Calculated properties

Task: estimate the r2SCAN + spin-orbit coupling result for holes in BaCuScTe3 (space group Cmcm) (remark: The undoped crystal's own electrons and holes change the coefficient by 10 μV/K or more up to 10¹⁹ per cm³ at 600 K and up to 10¹⁹ at 900 K, and the second set's often at heavier doping and lower temperature too. Those values hang on the gap, and on giving electrons and holes the same relaxation time. r2SCAN usually makes a gap too narrow. HSE06 gives these bands a gap of 0.60 eV).
Answer: Seebeck coefficient at 300 K (doping 1e+18 per cm³) 347 μV/K, Seebeck coefficient at 300 K (doping 1e+19 per cm³) 169 μV/K, Seebeck coefficient at 300 K (doping 1e+20 per cm³) 67 μV/K and Seebeck coefficient at 300 K (doping 1e+21 per cm³) 20 μV/K

Task: estimate the r2SCAN + spin-orbit coupling result for electrons as charge carriers in CaCuSeTe2Y (space group Cmcm, orthorhombic) (remark: The undoped crystal's own electrons and holes change the coefficient by 10 μV/K or more up to 10¹⁸ per cm³ at 900 K, and the second set's often at heavier doping and lower temperature too. Those values hang on the gap, and on giving electrons and holes the same relaxation time. r2SCAN usually makes a gap too narrow. HSE06 gives these bands a gap of 1.01 eV).
Answer: Seebeck coefficient at 300 K (doping 1e+18 per cm³) -441 μV/K, Seebeck coefficient at 300 K (doping 1e+19 per cm³) -247 μV/K, Seebeck coefficient at 300 K (doping 1e+20 per cm³) -86 μV/K and Seebeck coefficient at 300 K (doping 1e+21 per cm³) -25 μV/K

Task: estimate the HSE06 + spin-orbit coupling result for holes in Ba6SeTe5 (space group C2/m, monoclinic).
Answer: Seebeck coefficient at 300 K (doping 1e+18 per cm³) 484 μV/K, Seebeck coefficient at 300 K (doping 1e+19 per cm³) 289 μV/K, Seebeck coefficient at 300 K (doping 1e+20 per cm³) 119 μV/K and Seebeck coefficient at 300 K (doping 1e+21 per cm³) 41 μV/K

Q: What does HSE06 + spin-orbit coupling give for holes in B3Ca4LaO10 (space group Cm, monoclinic)?
A: The Seebeck coefficient at 300 K (doping 1e+18 per cm³) is 598 μV/K, the Seebeck coefficient at 300 K (doping 1e+19 per cm³) is 400 μV/K, the Seebeck coefficient at 300 K (doping 1e+20 per cm³) is 210 μV/K and the Seebeck coefficient at 300 K (doping 1e+21 per cm³) is 66 μV/K.

Q: What does r2SCAN + spin-orbit coupling give for electrons as charge carriers in AsCdSbSn (space group Cc, monoclinic) (remark: The undoped crystal's own electrons and holes change the coefficient by 10 μV/K or more up to 10¹⁸ per cm³ at 300 K, up to 10¹⁸ at 600 K and up to 10¹⁹ at 900 K, and the second set's often at heavier doping and lower temperature too. Those values hang on the gap, and on giving electrons and holes the same relaxation time. r2SCAN usually makes a gap too narrow. HSE06 gives these bands a gap of 0.09 eV)?
A: The Seebeck coefficient at 300 K (doping 1e+18 per cm³) is -95 μV/K and the Seebeck coefficient at 300 K (doping 1e+19 per cm³) is -38 μV/K.

Task: estimate the r2SCAN + spin-orbit coupling result for electrons as charge carriers in K2CdCr2O8·2H2O (space group P-1, triclinic).
Answer: Seebeck coefficient at 300 K (doping 1e+18 per cm³) -710 μV/K, Seebeck coefficient at 300 K (doping 1e+19 per cm³) -511 μV/K, Seebeck coefficient at 300 K (doping 1e+20 per cm³) -314 μV/K and Seebeck coefficient at 300 K (doping 1e+21 per cm³) -124 μV/K

Task: estimate the HSE06 + spin-orbit coupling result for holes in B4 MgSe.
Answer: Seebeck coefficient at 300 K (doping 1e+18 per cm³) 551 μV/K, Seebeck coefficient at 300 K (doping 1e+19 per cm³) 356 μV/K, Seebeck coefficient at 300 K (doping 1e+20 per cm³) 184 μV/K and Seebeck coefficient at 300 K (doping 1e+21 per cm³) 61 μV/K

Q: What does HSE06 + spin-orbit coupling give for electrons as charge carriers in LaMgNaO6Te (space group P21/m, monoclinic)?
A: The Seebeck coefficient at 300 K (doping 1e+18 per cm³) is -402 μV/K, the Seebeck coefficient at 300 K (doping 1e+19 per cm³) is -212 μV/K and the Seebeck coefficient at 300 K (doping 1e+20 per cm³) is -68 μV/K.

Task: estimate the r2SCAN + spin-orbit coupling result for holes in AuCuSe4 (space group P21/m, monoclinic) (remark: The undoped crystal's own electrons and holes change the coefficient by 10 μV/K or more up to 10¹⁹ per cm³ at 300 K, up to 10²⁰ at 600 K and up to 10²⁰ at 900 K, and the second set's often at heavier doping and lower temperature too. Those values, of which some even have their sign reversed, hang on the gap, and on giving electrons and holes the same relaxation time. r2SCAN usually makes a gap too narrow. HSE06 gives these bands a gap of 0.52 eV).
Answer: Seebeck coefficient at 300 K (doping 1e+19 per cm³) 244 μV/K, Seebeck coefficient at 300 K (doping 1e+20 per cm³) 102 μV/K and Seebeck coefficient at 300 K (doping 1e+21 per cm³) 33 μV/K

Task: estimate the HSE06 + spin-orbit coupling result for holes in Ba3O13P4 (space group P-1, triclinic) (remark: The holes are so heavy that they may hop rather than move in bands, which the calculation assumes).
Answer: Seebeck coefficient at 300 K (doping 1e+18 per cm³) 724 μV/K, Seebeck coefficient at 300 K (doping 1e+19 per cm³) 525 μV/K, Seebeck coefficient at 300 K (doping 1e+20 per cm³) 326 μV/K and Seebeck coefficient at 300 K (doping 1e+21 per cm³) 118 μV/K

Q: What does HSE06 + spin-orbit coupling give for holes in cubic HfO7P2 (space group Pa-3, cubic) (remark: The holes are so heavy that they may hop rather than move in bands, which the calculation assumes)?
A: The Seebeck coefficient at 300 K (doping 1e+18 per cm³) is 780 μV/K, the Seebeck coefficient at 300 K (doping 1e+19 per cm³) is 582 μV/K, the Seebeck coefficient at 300 K (doping 1e+20 per cm³) is 383 μV/K and the Seebeck coefficient at 300 K (doping 1e+21 per cm³) is 181 μV/K.

Task: estimate the r2SCAN + spin-orbit coupling result for electrons as charge carriers in BaCuN (space group C2/c, monoclinic) (remark: The undoped crystal's own electrons and holes change the coefficient by 10 μV/K or more up to 10¹⁹ per cm³ at 300 K, up to 10²⁰ at 600 K and up to 10²⁰ at 900 K, and the second set's often at heavier doping and lower temperature too. Those values hang on the gap, and on giving electrons and holes the same relaxation time. r2SCAN can close a real gap. HSE06 gives these bands a gap of 0.55 eV).
Answer: Seebeck coefficient at 300 K (doping 1e+18 per cm³) -46 μV/K, Seebeck coefficient at 300 K (doping 1e+19 per cm³) -68 μV/K and Seebeck coefficient at 300 K (doping 1e+20 per cm³) -49 μV/K

Q: What does HSE06 + spin-orbit coupling give for holes in Cu2HgS3SeSi (space group Cm, monoclinic)?
A: The Seebeck coefficient at 300 K (doping 1e+18 per cm³) is 503 μV/K, the Seebeck coefficient at 300 K (doping 1e+19 per cm³) is 310 μV/K, the Seebeck coefficient at 300 K (doping 1e+20 per cm³) is 162 μV/K and the Seebeck coefficient at 300 K (doping 1e+21 per cm³) is 90 μV/K.

Q: What does HSE06 + spin-orbit coupling give for holes in Ca2Ge (space group Pnma)?
A: The Seebeck coefficient at 300 K (doping 1e+18 per cm³) is 432 μV/K, the Seebeck coefficient at 300 K (doping 1e+19 per cm³) is 240 μV/K and the Seebeck coefficient at 300 K (doping 1e+20 per cm³) is 85 μV/K.

Q: What does HSE06 + spin-orbit coupling give for holes in covellite CuS (space group P63/mmc, hexagonal)?
A: The Seebeck coefficient at 300 K (doping 1e+18 per cm³) is 4 μV/K, the Seebeck coefficient at 300 K (doping 1e+19 per cm³) is 4 μV/K and the Seebeck coefficient at 300 K (doping 1e+20 per cm³) is 4 μV/K.

Task: estimate the r2SCAN + spin-orbit coupling result for holes in CaO2Zn (space group Pnma, orthorhombic).
Answer: Seebeck coefficient at 300 K (doping 1e+18 per cm³) 694 μV/K, Seebeck coefficient at 300 K (doping 1e+19 per cm³) 496 μV/K, Seebeck coefficient at 300 K (doping 1e+20 per cm³) 301 μV/K and Seebeck coefficient at 300 K (doping 1e+21 per cm³) 124 μV/K